Computed values

r2SCAN predicts that the 193Ir nuclear gamma resonance (NGR) spectrum of Ca2Ir2Zn3In (Cm) has a mean isomer shift against Ir metal of 0.76 mm/s.

r2SCAN gives the 193Ir Mössbauer spectrum of MnRuIr3 (C2/m) a mean isomer shift against Ir metal of 0.56 mm/s.

r2SCAN gives the 193Ir nuclear gamma resonance (NGR) spectrum of ZrTiIr2As2 (Pm) a mean isomer shift against Ir metal of 0.42 mm/s.

r2SCAN gives the 193Ir nuclear gamma resonance (NGR) spectrum of Y2Ir5InGa2 (P4/mbm) a mean isomer shift against Ir metal of -0.47 mm/s.

r2SCAN gives the 193Ir nuclear gamma resonance (NGR) spectrum of Ca2Ir3ZnAl4 (P-4m2) a mean isomer shift against Ir metal of 1.50 mm/s.

r2SCAN predicts that the 193Ir nuclear gamma resonance (NGR) spectrum of Ca2Ir3ZnGe4 (P-4m2) has a mean isomer shift against Ir metal of 0.56 mm/s.

r2SCAN gives the 193Ir nuclear gamma resonance (NGR) spectrum of Co5Ir3 (C2/c) a mean isomer shift against Ir metal of 0.72 mm/s.

r2SCAN gives the 193Ir Mössbauer spectrum of SnIr3Te5 (P2/m) a mean isomer shift against Ir metal of -0.75 mm/s.

r2SCAN gives the 193Ir nuclear gamma resonance (NGR) spectrum of Sc2Ir5Ge (Pbam) a mean isomer shift against Ir metal of 0.23 mm/s.